First-principles data

V2SnCaO8 [#12]
functional: DFT-r2SCAN
phonon cut-off frequency ν_max: 1016 cm-1
maximum longitudinal phonon frequency at the Gamma point: 1016 cm-1
average phonon frequency: 400 cm-1
Debye temp. (from avg. phonon frequency): 767 K
maximum phonon gap width Δω_max: 177 cm-1
vibrational zero-point energy: 74.4 meV per atom

Cu2Al6O17B4 [#8]
functional: DFT-r2SCAN
phonon cut-off frequency ν_max: 1420 cm-1
maximum longitudinal phonon frequency at the Gamma point: 1420 cm-1
average phonon frequency: 552 cm-1
Debye temp. (from avg. phonon frequency): 1059 K
maximum phonon gap width Δω_max: 207 cm-1
vibrational zero-point energy: 102.7 meV per atom

double perovskite TaCrCa2O6
functional: r²SCAN+U
phonon cut-off frequency ν_max: 829 cm-1
average phonon frequency: 356 cm-1
Debye temp. (from avg. phonon frequency): 683 K
maximum phonon gap width Δω_max: 106 cm-1
vibrational zero-point energy: 66.2 meV per atom
isochoric specific heat capacity (298 K): 0.470 kJ/(kg K)

Ge2SiAs3 [C2/m]
functional: r²SCAN+rVV10
phonon cut-off frequency ν_max: 431 cm-1
maximum longitudinal phonon frequency at the Gamma point: 429 cm-1
average phonon frequency: 204 cm-1
Debye temp. (from avg. phonon frequency): 392 K
maximum phonon gap width Δω_max: 55 cm-1
vibrational zero-point energy: 38.0 meV per atom

Heusler SnCo2Sc
functional: DFT-r2SCAN
phonon cut-off frequency ν_max: 293 cm-1
average phonon frequency: 188 cm-1
Debye temp. (from avg. phonon frequency): 360 K
maximum phonon gap width Δω_max: 33 cm-1
vibrational zero-point energy: 34.9 meV per atom
isochoric specific heat capacity (298 K): 0.329 kJ/(kg K)

FeNiCuF6 [#102]
functional: r²SCAN+U
remark: may be too low, without LO-TO splitting
phonon cut-off frequency ν_max: 526 cm-1

Sc4SbN3 [P63/mmc]
functional: DFT-r2SCAN
phonon cut-off frequency ν_max: 564 cm-1
average phonon frequency: 318 cm-1
Debye temp. (from avg. phonon frequency): 610 K
maximum phonon gap width Δω_max: 0 cm-1
vibrational zero-point energy: 59.2 meV per atom
isochoric specific heat capacity (298 K): 0.470 kJ/(kg K)

Ti2MgO5 [#15]
functional: DFT-r2SCAN
phonon cut-off frequency ν_max: 891 cm-1
maximum longitudinal phonon frequency at the Gamma point: 890 cm-1
average phonon frequency: 398 cm-1
Debye temp. (from avg. phonon frequency): 764 K
maximum phonon gap width Δω_max: 0 cm-1
vibrational zero-point energy: 74.1 meV per atom

SrCaAs2 [P-62m]
functional: r²SCAN+rVV10
phonon cut-off frequency ν_max: 249 cm-1
average phonon frequency: 143 cm-1
Debye temp. (from avg. phonon frequency): 274 K
maximum phonon gap width Δω_max: 0 cm-1
vibrational zero-point energy: 26.5 meV per atom
isochoric specific heat capacity (298 K): 0.344 kJ/(kg K)

CrY3O6 [#148]
functional: r²SCAN+U
phonon cut-off frequency ν_max: 653 cm-1
maximum longitudinal phonon frequency at the Gamma point: 641 cm-1
average phonon frequency: 343 cm-1
Debye temp. (from avg. phonon frequency): 658 K
maximum phonon gap width Δω_max: 9 cm-1
vibrational zero-point energy: 63.8 meV per atom

Li3VO4 [Pmn21]
functional: DFT-r2SCAN
phonon cut-off frequency ν_max: 940 cm-1
maximum longitudinal phonon frequency at the Gamma point: 940 cm-1
average phonon frequency: 428 cm-1
Debye temp. (from avg. phonon frequency): 821 K
maximum phonon gap width Δω_max: 223 cm-1
vibrational zero-point energy: 79.6 meV per atom

Al2MgSiN4 [#121]
functional: DFT-r2SCAN
phonon cut-off frequency ν_max: 964 cm-1
maximum longitudinal phonon frequency at the Gamma point: 964 cm-1
average phonon frequency: 532 cm-1
Debye temp. (from avg. phonon frequency): 1021 K
maximum phonon gap width Δω_max: 32 cm-1
vibrational zero-point energy: 98.9 meV per atom

PbGaO4B [#62]
functional: DFT-r2SCAN
phonon cut-off frequency ν_max: 1341 cm-1
maximum longitudinal phonon frequency at the Gamma point: 1341 cm-1
average phonon frequency: 456 cm-1
Debye temp. (from avg. phonon frequency): 874 K
maximum phonon gap width Δω_max: 268 cm-1
vibrational zero-point energy: 84.7 meV per atom

Bi2ZnRb2Cs2 [#166]
functional: r²SCAN+rVV10
phonon cut-off frequency ν_max: 263 cm-1
maximum longitudinal phonon frequency at the Gamma point: 263 cm-1
average phonon frequency: 64 cm-1
Debye temp. (from avg. phonon frequency): 122 K
maximum phonon gap width Δω_max: 141 cm-1
vibrational zero-point energy: 11.8 meV per atom

Ir2MgO6 [#136]
functional: DFT-r2SCAN
remark: may be too low, without LO-TO splitting
phonon cut-off frequency ν_max: 747 cm-1

NpNiBaS3 [#63]
functional: DFT-r2SCAN
remark: may be too low, without LO-TO splitting
phonon cut-off frequency ν_max: 325 cm-1